Simulation summary

DFT (r2SCAN) run on GaGeSiAs in R3m finished: density = 4.63 g/cm³, energy above competing phases = 34 meV/atom, cohesive energy = 3.76 eV/atom
DFT (r2SCAN) run on AlBa₂Si₃ in P6̄m2, no. 187 finished: formation energy = -0.4 eV per atom